Simulation summary

Crystal  Symmetry  Theory  Remark  E_f [eV per atom]  experimental value
tetragonal Ba2Ag4Sn3As  P-4m2, tetragonal  vdW-DF-cx  doubtful: it includes the strain energy of another functional's geometry  -0.43  -
rhombohedral Sn4Sb3  R-3m, rhombohedral  r²SCAN  -  0.02  -
Lu2ZrTiO7  Imma  MACE-MPA-0 (machine-learned potential)  -  -3.54  -
rhombohedral Y4Cu3Ga  R-3m, rhombohedral  r²SCAN  -  -0.33  -
tetragonal Be4PTe2I  I-42m, tetragonal  r²SCAN+rVV10  -  -0.39  -
hexagonal Zr6RuSe2  P-62m, hexagonal  r²SCAN  -  -0.80  -
tetragonal Cs2KOI  P4/mmm, tetragonal  r²SCAN+D4  -  -1.46  -
cubic PdSi2  Fm-3m, cubic  r²SCAN  -  -0.14  -
tetragonal vanadium(III) fluoride  I41/a, tetragonal  r²SCAN+U  -  -3.18  VF3 (R-3c): formation enthalpy = -1297 kJ/mol (298.15 K)
tetragonal Ba4InP4  P42/nmc, tetragonal  r²SCAN+rVV10  -  -1.06  -
rhombohedral Cs2MgNiBr6  R-3m, rhombohedral  r²SCAN+U+rVV10  -  -1.56  -
TiNbCo3Al3  Pmm2  BLYP  doubtful: it includes the strain energy of another functional's geometry  -0.22  -
hexagonal ScHf  P-6m2, hexagonal  r²SCAN  -  0.04  -
Rh6Ga5Al  Immm  r²SCAN  -  -0.80  -
tetragonal RbSr2Ca3  P4/mmm, tetragonal  MS-PBEl  doubtful: it includes the strain energy of another functional's geometry  0.12  -
laurite (ruthenium disulphide)  -  vdW-DF3-opt2  -  -0.68  formation enthalpy = -49.2 kcal/mol (298 K)
tetragonal In3NSb2  I-4m2, tetragonal  OFR2  doubtful: it includes the strain energy of another functional's geometry  0.10  -
cubic La2Pu2O7  Fd-3m, cubic  r²SCAN  -  -3.61  -
Mg2La3Ga  Cmmm  HSE06  doubtful: it includes the strain energy of another functional's geometry  -0.33  -
cubic Mo2Rh  Fd-3m, cubic  SevenNet-l3i5 (machine-learned potential)  -  0.20  -
orthorhombic MnFePtNi  Pmmm, orthorhombic  PBEsol  -  -0.17  -
tetragonal BaAlAgGe2  I-4m2, tetragonal  HSE06  doubtful: it includes the strain energy of another functional's geometry  -0.37  -
YLu3Zn2In2  P-4m2  r²SCAN  -  -0.45  -
hexagonal Mg3Y3RhSi2  P-62m, hexagonal  PBEsol  -  -0.66  -